Computed values

LiSbN2 (space group R-3m) / r²SCAN / total spin moment 0.00 μB/formula unit